Computed values

| crystal | symmetry | theory | result |
|---|---|---|---|
| CdGaAlS4 | I-4 | r²SCAN | electron DOS effective mass 0.26 m_e; effective density of states at the conduction band edge at room temperature 3.4e+18 cm⁻³; CB1–CB2 separation 1.04 eV; valence-band hole effective mass 2.4 m_e; density of states effective mass of holes 14 m_e; hole effective density of states (Nv) at room temperature 1.3e+21 cm⁻³ |
| K2UAs2O9 | Pmmn | r²SCAN | electron DOS effective mass 36 m_e; effective density of states at the conduction band edge at room temperature 5.5e+21 cm⁻³; CB1–CB2 separation 0.00 eV; valence-band hole effective mass 11 m_e; density of states effective mass of holes 6.3 m_e; hole effective density of states (Nv) at room temperature 4e+20 cm⁻³ |
| Ca2Bi2Se5 | P-3m1 | r²SCAN+rVV10 | electron DOS effective mass 0.32 m_e; effective density of states at the conduction band edge at room temperature 4.6e+18 cm⁻³; CB1–CB2 separation 0.11 eV; valence-band hole effective mass 0.79 m_e; density of states effective mass of holes 0.69 m_e; hole effective density of states (Nv) at room temperature 1.4e+19 cm⁻³ |
| V4O3F9 | P1 | r²SCAN+U | electron DOS effective mass 8.3 m_e; effective density of states at the conduction band edge at room temperature 6e+20 cm⁻³; gap to the next-higher conduction band in the same spin channel 0.03 eV; energy offset to the CBM of the other spin channel 0.80 eV; valence-band hole effective mass 4.2 m_e; density of states effective mass of holes 7.2 m_e |
| C26H28CdN4O8 | P-1 | r²SCAN+rVV10 | electron DOS effective mass 12 m_e; effective density of states at the conduction band edge at room temperature 1.1e+21 cm⁻³; CB1–CB2 separation 1.00 eV; valence-band hole effective mass 10 m_e; density of states effective mass of holes 7.1 m_e; hole effective density of states (Nv) at room temperature 4.7e+20 cm⁻³ |
| Ba2Cu2ThTe5 | C2/m | r²SCAN+rVV10 | electron DOS effective mass 0.48 m_e; effective density of states at the conduction band edge at room temperature 8.4e+18 cm⁻³; CB1–CB2 separation 0.89 eV; valence-band hole effective mass 0.84 m_e; density of states effective mass of holes 1.3 m_e; hole effective density of states (Nv) at room temperature 3.8e+19 cm⁻³ |
| Ba2CaCu2HgO6 | P4/mmm | r²SCAN | electron DOS effective mass 2.1 m_e; effective density of states at the conduction band edge at room temperature 7.7e+19 cm⁻³; gap to the next-higher conduction band in the same spin channel 0.00 eV; valence-band hole effective mass 0.48 m_e; density of states effective mass of holes 2.7 m_e; hole effective density of states (Nv) at room temperature 1.1e+20 cm⁻³ |
| CaNF | C2/m | r²SCAN | electron DOS effective mass 4.2 m_e; effective density of states at the conduction band edge at room temperature 2.2e+20 cm⁻³; gap to the next-higher conduction band in the same spin channel 0.98 eV; valence-band hole effective mass 4.0 m_e; density of states effective mass of holes 7.3 m_e; hole effective density of states (Nv) at room temperature 5e+20 cm⁻³ |
| KCr2SnO8 | P1 | r²SCAN+U | electron DOS effective mass 12 m_e; effective density of states at the conduction band edge at room temperature 1.1e+21 cm⁻³; gap to the next-higher conduction band in the same spin channel 0.01 eV; valence-band hole effective mass 21 m_e; density of states effective mass of holes 14 m_e; hole effective density of states (Nv) at room temperature 1.3e+21 cm⁻³ |
| Cs3TaF8 | P63mc | r²SCAN | electron DOS effective mass 41 m_e; effective density of states at the conduction band edge at room temperature 6.6e+21 cm⁻³; CB1–CB2 separation 0.00 eV; valence-band hole effective mass 14 m_e; density of states effective mass of holes 14 m_e; hole effective density of states (Nv) at room temperature 1.3e+21 cm⁻³ |
| NiV2O6·4H2O | C2/c | r²SCAN+U | electron DOS effective mass 10 m_e; effective density of states at the conduction band edge at room temperature 8.1e+20 cm⁻³; gap to the next-higher conduction band in the same spin channel 0.01 eV; density of states effective mass of holes 18 m_e; hole effective density of states (Nv) at room temperature 2e+21 cm⁻³; energy separation to the next valence band of the same spin 0.23 eV |
| YOF | Pnma | r²SCAN | electron DOS effective mass 7.5 m_e; effective density of states at the conduction band edge at room temperature 5.2e+20 cm⁻³; CB1–CB2 separation 0.00 eV; valence-band hole effective mass 3.0 m_e; density of states effective mass of holes 4.6 m_e; hole effective density of states (Nv) at room temperature 2.5e+20 cm⁻³ |